[r2SCAN] γ-Ca2SiO4 (space group Pnma): compliance coefficient S11 (0 K) = 10.9 1/TPa, compliance coefficient S22 (0 K) = 8.67 1/TPa, compliance coefficient S33 (0 K) = 6.93 1/TPa, compliance coefficient S12 (0 K) = -3.47 1/TPa, compliance coefficient S13 (0 K) = -2.54 1/TPa, compliance coefficient S23 (0 K) = -1.96 1/TPa
[r2SCAN+rVV10 shifted to the HSE06 gap] Ge(SO4)2 (space group C2/c): direct absorption onset at α = 1 μm⁻¹ = 6.45 eV, computed energy difference ΔE (absorption onset minus band gap) = 0.38 eV, direct absorption onset at α = 10 μm⁻¹ = 7.35 eV, direct absorption coefficient at 589 nm = 0.00 per μm, ideal PCE at 0.5 μm absorber thickness (direct transitions only) = 0.0 %
[HSE06 + spin-orbit coupling] rock-salt InN (space group Fm-3m), electrons: thermoelectric power at 900 K and a carrier density of 1e+18 cm⁻³ = -332 uV/K, thermoelectric power at 900 K and a carrier density of 1e+19 cm⁻³ = -170 uV/K
[r2SCAN] Cs2BaPu2O7 (space group I4/mmm): average electron effective mass = 25.00 mₑ